r2SCAN gives a-Fe–B (83 at.% Fe and 17 at.% B) (remark: a learned potential made the glass; this method failed its lab check) a κ_lat at room temperature of 0.98 W m-1 K-1.

r2SCAN predicts that amorphous Fe79P16Si5 (remark: a learned potential made the glass; this method failed its lab check) has a κ_lat at room temperature of 0.87 W m-1 K-1.

r2SCAN predicts that amorphous Fe56B27Ge11C6 (remark: a learned potential made the glass; this method failed its lab check) has a κ_lat at room temperature of 0.72 W m-1 K-1.

r2SCAN predicts that a-Co–Ni–B (63 at.% Co, 21 at.% Ni and 16 at.% B) (remark: a learned potential made the glass; this method failed its lab check) has a κ_lat at room temperature of 0.98 W m-1 K-1.

r2SCAN predicts that a-Co–Nb–Si (73 at.% Co, 16 at.% Nb and 11 at.% Si) (remark: a learned potential made the glass; this method failed its lab check) has a κ_lat at room temperature of 0.84 W m-1 K-1.

r2SCAN gives a-Fe–Zr–B (67 at.% Fe, 20 at.% Zr and 13 at.% B) (remark: a learned potential made the glass; this method failed its lab check) a κ_lat at room temperature of 0.71 W m-1 K-1.